[r2SCAN + SOC] Rb2GeSe3 in #12: undoped thermopower S at 900 K with relaxation time inversely proportional to the DOS = -963 μV/K
[PBEsol] MgLuNO in #51: volume per atom = 13.5 A^3/atom
[WC] ScAuHg in #123: density of states N(E) averaged over approximately EF ± 0.2 eV = 0.497 states/eV per atom
[r2SCAN+rVV10] As2TeSe6 in C2/m: formation enthalpy = 0.00 eV/atom
[r2SCAN] NaEuP2O7 in P21/c: calculated direct band gap = 0.59 eV
[HSE06] CsSrHoCl6 in #149 (remark: 4f levels left out): calculated direct band gap = 7.01 eV
[r2SCAN+rVV10] amorphous ZnO–Ga2O3–SiO2–In2O3 (71.3 mol% ZnO, 9.8 mol% Ga2O3, 13.8 mol% SiO2, 5.2 mol% In2O3) (remark: a learned potential made the glass; this method failed its lab check; its conductivities tend to be low): thermal conductivity at room temperature from Allen-Feldman theory = 0.724 W m⁻¹ K⁻¹, 300 K thermal diffusivity = 0.279 mm²/s
[r2SCAN] LaY3Sc4O12 in Pm, at 600 K: third- to second-order force ratio F3/F2 in percent at classical thermal displacements = 19, percentage contribution of four-phonon processes to the scattering of heat-carrying phonons = 23, percentage contribution of tunneling to thermal conductivity = 45
[r2SCAN] ordered Ba0.5Sr0.5GaAl in #99: dNN(Ga–Al) = 2.71 Å, dNN(Sr–Ga) = 3.27 Å, dNN(Ba–Ga) = 3.33 Å
[r2SCAN] Ba3Sr2In4 in #164: density of states N(E) averaged over approximately EF ± 0.4 eV = 0.718 states/eV per atom
[r2SCAN] NaTlMg2F6 in P4/mmm: energy above hull (E_hull) = 27 meV/atom, E_coh per atom = 4.45 eV/atom, density = 5.12 g/cm3, formation enthalpy with spin-orbit coupling = -3.244 eV/atom
[r2SCAN] Ti2IrZn in #123: imaginary dielectric function ε2 (interband only) at 0.5 eV = 16, imaginary dielectric function ε2 (interband only) at 0.75 eV = 24, imaginary dielectric function ε2 (interband only) at 1 eV = 35, imaginary dielectric function ε2 (interband only) at 1.25 eV = 30, imaginary dielectric function ε2 (interband only) at 1.5 eV = 37, imaginary dielectric function ε2 (interband only) at 2 eV = 25
[r2SCAN+rVV10 and r2SCAN] Pb2AuI7 in #2: strongest IR peak position = 45 cm⁻¹, IR intensity of the most intense mode = 269 km/mol, ΣI_IR = 893 km/mol, ωLO,max = 186 cm⁻¹
[HSE06] Sr2MgMoN4 in #59: calculated band gap = 2.58 eV
[r2SCAN] Y3InO in #15: number of electrons in occupied 2p states per O atom = 4.9, occupied O 2p band center relative to the Fermi level = -6.04 eV
[r2SCAN] Pd7GeAs2 in #139: magnitude of the As quadrupole coupling constant = 25.5 MHz, highest pure quadrupole resonance frequency of arsenic = 12.7 MHz
[r2SCAN] LiGd4CuO8 in Cmmm: magnetic moment per atom = 0.00 μB per atom
[r2SCAN+rVV10] Tl3Y3NpS8 in #166: energy above hull (E_hull) = 19 meV/atom, E_coh per atom = 5.05 eV/atom, density = 5.54 g/cm3, formation enthalpy with spin-orbit coupling = -1.707 eV/atom
[HSE06] amorphous O66.67Ti33.33, electrons trapped by the film itself (remark: this method failed its lab check; a learned potential made the glass; often metastable): standard deviation of the (-1/-2) charge transition level above the VBM across sites = 0.23 eV
[HSE06] BiMgSe2I in #12: calculated band gap = 2.37 eV
[a dielectric-dependent hybrid + SOC] AgTaxSb1−xO3 (x = 0.75)/CaxPb1−xTiO3 (x = 0.5) interface grown on SrTiO3(001): valence band discontinuity ΔEv (positive if higher in AgTa0.75Sb0.25O3) = -1.017 eV, calculated bandgap of AgTa0.75Sb0.25O3 = 3.486 eV, calculated bandgap of Ca0.5Pb0.5TiO3 = 2.259 eV
[r2SCAN + SOC] Na2MgCl4 in #55: spin splitting of the valence band = 0.00 meV, valence-band spin-splitting coefficient α = 0.00 eV Å, spin splitting of the conduction band = 0.00 meV, conduction band spin splitting parameter αc = 0.00 eV Å
[r2SCAN] SrRuSi2 in #11: real dielectric function ε1(633 nm) = 5.6, ε2 at 633 nm = 13
[r2SCAN] Ca6As2NS in #14: dNN(Ca–N) = 2.40 Å, dNN(Ca–S) = 2.73 Å, dNN(Ca–As) = 2.95 Å
[r2SCAN] La(CN2)Br in #11: vibrational free energy at 50 K = 82 meV/atom, vibrational free energy at 100 K = 79 meV/atom, vibrational free energy at 200 K = 66 meV/atom, vibrational free energy at 298 K = 44 meV/atom, vibrational free energy at 600 K = -57 meV/atom, vibrational free energy at 1000 K = -244 meV/atom
[r2SCAN+rVV10] Tl2HfI5Cl in I4mm: energy above hull (E_hull) = 46 meV/atom, E_coh per atom = 3.26 eV/atom, density = 6.12 g/cm3, formation enthalpy with spin-orbit coupling = -0.985 eV/atom
[r2SCAN+rVV10 with HSE06 band edges] AgGaP2Se6 in #163, selenium-site oxygen (OSe): (+1/0) charge transition level above the VBM = 0.11 eV, (+1/0) charge transition level below the CBM = 1.25 eV
[r2SCAN+rVV10] K2GeSe2S in P-1: volume per atom = 29.8 A^3/atom
[HSE06] CsNa2Sn2Cl7 in #44: calculated direct band gap = 2.26 eV, calculated band-gap energy (incl. SOC) = 2.07 eV, calculated smallest direct gap including spin–orbit coupling (SOC) = 2.07 eV
[PBEsol] KBa2BiO5 (100) in #71, thickness t = 8.6 Å: surface formation energy = 0.51 J/m²
[r2SCAN+rVV10] GaSbCl6 in #14, 121Sb Mössbauer spectrum: isomer shift (IS) at the Sb site relative to InSb = -6.29 mm/s, e²qQ for Sb = 13.94 mm/s, electric field gradient (EFG) Vzz at antimony nuclei = 31.8 ×10²¹ V/m², ηQ(Sb) = 0.98
[r2SCAN with spin-orbit coupling] AgCdAlTe3 in #122: r2SCAN spin splitting at the conduction band minimum = 0.000 meV, linear spin-splitting coefficient at the conduction band minimum (r2SCAN) = 0.03 eV Å, Rashba contribution to the spin texture at the conduction band edge (r2SCAN) = 0.00 %, ΔE_valley (VBM, r2SCAN) = 0.000 meV